Calculated properties

crystal; space group; theory; remark; result
AgCs₅As₂; R3̄m, no. 166; r²SCAN+rVV10; -; "m*_DOS (electrons) 0.90 m₀; Nc at 300 K 2.2e+19 cm^-3; gap to the next-higher conduction band 0.00 eV; effective mass of a hole (m*h) 0.99 m₀; valence-band density-of-states effective mass 1.9 m₀; effective density of states for holes at T = 300 K 6.8e+19 cm^-3"
Al3Sc(111) on Pd2Si(11−21) (Fe2P structure); -; r²SCAN+rVV10; this method failed its lab check; "work of separation 2.86 J m-2; adhesion work (no more than twice the surface energy of the metal) 2.86 J m-2; equilibrium wetting angle θeq 25 °"
VO(AsO4); Cc; r2SCAN; -; "single-crystal elastic constant C11 194 GPa; single-crystal elastic constant C12 49.2 GPa; single-crystal elastic constant C13 49.1 GPa; single-crystal elastic constant C22 67.6 GPa; single-crystal elastic constant C23 17.7 GPa; single-crystal elastic constant C33 85.5 GPa"
C₂H₂₀GaNO₁₄S₂; P2₁, no. 4; r²SCAN+rVV10; -; "Ga 4p electron count per atom (filled states) 0.8; gallium 4p band centre (filled states only, valence band top at zero) -5.18 eV; C 2p electron count per atom (filled states) 3.2; carbon 2p band centre (filled states only, valence band top at zero) -4.03 eV; O 2p electron count per atom (filled states) 4.9; oxygen 2p band centre (filled states only, valence band top at zero) -3.36 eV"